Computed values

* LaSc₂Ir₂ in I4/mmm: DFT-r2SCAN E_form -0.88 eV per atom
* In₃AlO₆ in R3̄: MACE-MPA-0 (machine-learned potential) E_form -2.07 eV per atom
* MgScCu₄ in F4̄3m: DFT-PBEsol E_form -0.23 eV per atom
* Ca₂NiPtZn in Imm2: DFT-r2SCAN E_form -0.60 eV per atom